Ge2SbGaTe5 in P3m1; rev-vdW-DF2; unit cell volume (9 atoms) 255.5 Å³
cubic Ba$_{16}$O$_{15}$S in Im$\bar{3}$m; PBEsol; unit cell volume 1368 Å³; number of formula units Z 2
goethite (HFeO2) in Pnma; PBE (remark: not the ground state); unit cell volume 138.7 Å³; number of atoms in the cell 16
LiAgCuS2 in C2/m; PBEsol; unit cell volume (Z = 2) 183.4 Å³
Pb2Bi2S5 in P-3m1; r2SCAN+rVV10; unit cell volume 235.3 Å³; number of atoms in the cell 9; volume per atom 26.14 Å³
Sr2ScAlO6 in Fm-3m; PBEsol; unit cell volume 486.4 Å³; number of atoms in the cell 40; volume per atom 12.16 Å³
hexagonal-diamond Ge in P63/mmc; PBE+D3(BJ); unit cell volume (4 atoms) 92.27 Å³; volume per atom 23.07 Å³
tetragonal Pb$_4$CGe$_3$ in P$\bar{4}$m2; PET-OMat-S (machine-learned potential); unit cell volume (8 atoms) 236.4 Å³
trigonal disilicon carbide in P3m1; MEAM (force field); unit cell volume (12 atoms) 152.4 Å³
monoclinic Sn$_7$Si in Cm; PET-OMAD-S (machine-learned potential); unit cell volume 522.0 Å³; number of formula units Z 2
orthorhombic lead zirconate titanate 50/50 in Pmm2; PBEsol; unit cell volume (10 atoms) 135.8 Å³; volume per atom 13.58 Å³
rhombohedral Si$_5$C$_3$ in R3m; HSE06; unit cell volume (hexagonal axes) 294.3 Å³; number of atoms in the cell 24; volume per atom 12.26 Å³
HfZrN2 in Pmma; PBE; unit cell volume 96.12 Å³; number of formula units Z 2
NaCaYF6 in P3; WC; unit cell volume (9 atoms) 108.3 Å³; volume per atom 12.03 Å³
trigonal SrMgAsH in P3m1; r²SCAN; unit cell volume (4 atoms) 81.44 Å³
monoclinic Be$_2$InSi$_2$N$_5$ in P2$_1$; r²SCAN; unit cell volume 747.2 Å³; number of formula units Z 8